Simulation summary

Within HSE06 hybrid DFT, carbon substitution for phosphorus at the TiN(001)/InP(001) interface (1.43×10¹⁴ cm⁻²) (remark: the Fermi level reaches a band edge; a coarse k-mesh; an idealized interface; the same calculation in r2SCAN failed its lab check on Si and Ge) is found to have a change in electron barrier height upon doping of 1.00 eV.
Within HSE06 hybrid DFT, Pt/GaN junction, Pt(311) on GaN(10-10), with Ge_Ga at the interface (2.02×10¹⁴ cm⁻²) (remark: a lone dopant may differ; an idealized interface; the same calculation in r2SCAN failed its lab check on Si and Ge) is found to have a change in electron barrier height upon doping of -0.40 eV.
Within r2SCAN meta-GGA, Zr_Pt substitutional defect at the PtSi(110)/Si0.5Ge0.5(111) heterointerface (1.25×10¹⁴ cm⁻²) (remark: another sort of site lies lower; the Fermi level reaches a band edge; an idealized interface; this method failed its lab check) is found to have a change in electron barrier height upon doping of -0.02 eV.
Within r2SCAN meta-GGA, Ga on the shared Ge/Si sublattice at the interface of C49-TiSi2(010) with Si0.5Ge0.5(001) (0.81×10¹⁴ cm⁻²) (remark: a nearly equal site gives another shift; the Fermi level reaches a band edge; an idealized interface; this method failed its lab check) is found to have a change in electron barrier height upon doping of 0.10 eV.
Within r2SCAN meta-GGA, Al(001) contact on Ge(001) with interfacial Ge replaced by In (1.55×10¹⁴ cm⁻²) (remark: an idealized interface; this method failed its lab check) is found to have a change in electron barrier height upon doping of 0.09 eV.